Calculated properties

compound & symmetry & case & functional & result \\
\hline
Zn2Ba & C2/c & - & r2SCAN & E_hull 25 meV/atom; cohesive energy 1.86 eV/atom; electronic DOS g(EF) 0.54 per eV per atom; unrenormalized Sommerfeld coefficient γ0 3.81 mJ/(mol K²); mass density 5.76 g/cm3 \\
RhZr & Cmcm & - & r2SCAN & E_hull 20 meV/atom; cohesive energy 6.42 eV/atom; electronic DOS g(EF) 0.70 per eV per atom; unrenormalized Sommerfeld coefficient γ0 3.30 mJ/(mol K²); mass density 8.95 g/cm3 \\
matlockite-type SrClF & P4/nmm & - & r2SCAN & constant-volume heat capacity at 50 K 18.6 J/(mol K); constant-volume heat capacity at 100 K 44.7 J/(mol K); constant-volume heat capacity at 200 K 64.2 J/(mol K); constant-volume heat capacity at 298 K 69.6 J/(mol K); constant-volume heat capacity at 600 K 73.5 J/(mol K); constant-volume heat capacity at 1000 K 74.4 J/(mol K) \\
WTiSiGe3 & C2 & (100) surface, 10.5 Å film & PBEsol+DMFT & electronic specific heat coefficient 8.058 mJ/(mol K²) \\
SrScO(AsO4) & C2/c & - & r2SCAN & S_vib at 50 K 12.8 J/(mol K); S_vib at 100 K 44.0 J/(mol K); S_vib at 200 K 110.4 J/(mol K); S_vib at 298 K 164.8 J/(mol K); S_vib at 600 K 283.2 J/(mol K); S_vib at 1000 K 379.2 J/(mol K) \\
ZrFe4Si2 & P42/mnm & - & PBEsol+DMFT & electronic specific heat coefficient 37.058 mJ/(mol K²) \\
TiTaGe & I4/mmm & - & PBEsol+DMFT & electronic specific heat coefficient 4.221 mJ/(mol K²) \\
L12 ScAl3 & Pm-3m & - & r2SCAN & constant-volume heat capacity at 50 K 7.6 J/(mol K); constant-volume heat capacity at 100 K 39.6 J/(mol K); constant-volume heat capacity at 200 K 76.4 J/(mol K); constant-volume heat capacity at 298 K 88.0 J/(mol K); constant-volume heat capacity at 600 K 96.8 J/(mol K); constant-volume heat capacity at 1000 K 98.8 J/(mol K) \\
CoIrTe4 & P2/m & - & r²SCAN+rVV10 & E_hull 41 meV/atom; cohesive energy 3.99 eV/atom; electronic DOS g(EF) 0.51 per eV per atom; unrenormalized Sommerfeld coefficient γ0 7.26 mJ/(mol K²); mass density 8.97 g/cm3; ΔHf (incl. SOC) -0.225 eV/atom \\
Ti3AlMg2S8 & R-3m & - & r2SCAN & E_hull 69 meV/atom; cohesive energy 4.71 eV/atom; electronic DOS g(EF) 0.22 per eV per atom; unrenormalized Sommerfeld coefficient γ0 7.3 mJ/(mol K²); mass density 2.86 g/cm3 \\
Zr2MgO5 & Cmcm & - & r2SCAN & constant-volume heat capacity at 50 K 16.0 J/(mol K); constant-volume heat capacity at 100 K 56.0 J/(mol K); constant-volume heat capacity at 200 K 119.2 J/(mol K); constant-volume heat capacity at 298 K 152.0 J/(mol K); constant-volume heat capacity at 600 K 184.8 J/(mol K); constant-volume heat capacity at 1000 K 193.6 J/(mol K) \\
Sn3Ga5Ba2 & C2/c & - & r2SCAN & E_hull 25 meV/atom; cohesive energy 3.26 eV/atom; electronic DOS g(EF) 0.28 per eV per atom; unrenormalized Sommerfeld coefficient γ0 6.6 mJ/(mol K²); mass density 6.23 g/cm3; ΔHf (incl. SOC) -0.450 eV/atom \\